1. SrLaMgTaO6 (space group Pc): r2SCAN meta-GGA magnitude of the La quadrupole coupling constant 51.9 MHz, highest pure quadrupole resonance frequency of lanthanum 10.9 MHz, V_zz at the Mg nucleus 0.111 ×10²¹ V/m², Mg quadrupolar asymmetry parameter η_Q 0.19, magnitude of the Mg quadrupole coupling constant 0.532 MHz, highest pure quadrupole resonance frequency of magnesium 0.159 MHz
2. NbV2Si6 (space group C222): r2SCAN meta-GGA magnitude of the V quadrupole coupling constant 2.73 MHz, highest pure quadrupole resonance frequency of vanadium 0.537 MHz
3. MgZnSi2O6 orthopyroxene: r2SCAN meta-GGA magnitude of the Zn quadrupole coupling constant 27.1 MHz, highest pure quadrupole resonance frequency of zinc 8.02 MHz
4. SrLaCrSnO6 (space group Pc): r²SCAN+U magnitude of the La quadrupole coupling constant 54.4 MHz, highest pure quadrupole resonance frequency of lanthanum 11.5 MHz, V_zz at the Cr nucleus -0.144 ×10²¹ V/m², Cr quadrupolar asymmetry parameter η_Q 0.97, magnitude of the Cr quadrupole coupling constant 0.523 MHz, highest pure quadrupole resonance frequency of chromium 0.300 MHz
5. SrPdCuGa2 (space group I-4m2): r2SCAN meta-GGA magnitude of the Pd quadrupole coupling constant 115 MHz, highest pure quadrupole resonance frequency of palladium 34.4 MHz, V_zz at the Cu nucleus 1.40 ×10²¹ V/m², Cu quadrupolar asymmetry parameter η_Q 0.00, magnitude of the Cu quadrupole coupling constant 7.44 MHz, highest pure quadrupole resonance frequency of copper 3.72 MHz
6. CsTmZnTe3 (space group Cmcm): r²SCAN+rVV10 magnitude of the Zn quadrupole coupling constant 7.68 MHz, highest pure quadrupole resonance frequency of zinc 2.18 MHz
7. LiMoSiO4 (space group Cmcm): r²SCAN+U magnitude of the Mo quadrupole coupling constant 4.74 MHz, highest pure quadrupole resonance frequency of molybdenum 1.40 MHz, V_zz at the Si nucleus 2.14 ×10²¹ V/m², Si quadrupolar asymmetry parameter η_Q 0.93
8. ScPtZn4 (space group P6/mmm): r2SCAN meta-GGA magnitude of the Zn quadrupole coupling constant 11.0 MHz, highest pure quadrupole resonance frequency of zinc 3.30 MHz
9. Ti2V2Pd (space group I4/mmm): r2SCAN meta-GGA magnitude of the V quadrupole coupling constant 4.60 MHz, highest pure quadrupole resonance frequency of vanadium 0.986 MHz, V_zz at the Pd nucleus -8.70 ×10²¹ V/m², Pd quadrupolar asymmetry parameter η_Q 0.00, magnitude of the Pd quadrupole coupling constant 139 MHz, highest pure quadrupole resonance frequency of palladium 41.7 MHz
10. Ba4Pd2Au (space group I-42d): r2SCAN meta-GGA magnitude of the Pd quadrupole coupling constant 86.9 MHz, highest pure quadrupole resonance frequency of palladium 25.2 MHz
11. SrMnGa2Ge (space group P4/mmm): r2SCAN meta-GGA magnitude of the Mn quadrupole coupling constant 9.33 MHz, highest pure quadrupole resonance frequency of manganese 2.80 MHz, V_zz at the Ga nucleus -16.4 ×10²¹ V/m², Ga quadrupolar asymmetry parameter η_Q 0.30, magnitude of the Ga quadrupole coupling constant 67.6 MHz, highest pure quadrupole resonance frequency of gallium 34.3 MHz
12. KCdZn2(BO3)2F (space group P-31c): r2SCAN meta-GGA magnitude of the B quadrupole coupling constant 2.56 MHz, highest pure quadrupole resonance frequency of boron 1.28 MHz, V_zz at the O nucleus 5.80 ×10²¹ V/m², O quadrupolar asymmetry parameter η_Q 0.85, magnitude of the O quadrupole coupling constant 3.59 MHz, highest pure quadrupole resonance frequency of oxygen 0.973 MHz
13. C6H6ClNO2S (space group Cc): r²SCAN+rVV10 magnitude of the S quadrupole coupling constant 3.94 MHz, highest pure quadrupole resonance frequency of sulfur 1.97 MHz, V_zz at the Cl nucleus 35.5 ×10²¹ V/m², Cl quadrupolar asymmetry parameter η_Q 0.11, magnitude of the Cl quadrupole coupling constant 70.2 MHz, highest pure quadrupole resonance frequency of chlorine 35.2 MHz
14. FrAs4O6Br (space group P6/mmm): r²SCAN+rVV10 magnitude of the Br quadrupole coupling constant 3.17 MHz, highest pure quadrupole resonance frequency of bromine 1.58 MHz
15. Pt7Ge2Sb (space group I4/mmm): r2SCAN meta-GGA magnitude of the Sb quadrupole coupling constant 75.8 MHz, highest pure quadrupole resonance frequency of antimony 22.7 MHz
16. C16H26N2S2 (space group P-1): r²SCAN+rVV10 magnitude of the S quadrupole coupling constant 29.7 MHz, highest pure quadrupole resonance frequency of sulfur 16.4 MHz